Computed values

Calculations on Pd2SnWS4 [I-42m] with r2SCAN+rVV10 yield a net spin moment of 0.00 μ_B/atom.
Calculations on a 2D sheet of Cd2PCl (bilayer, 180° twist, Cd on top of Cd) with SevenNet-0+D3(BJ) (machine-learned potential) yield an interlayer binding energy of the bilayer of 0.170 J/m2.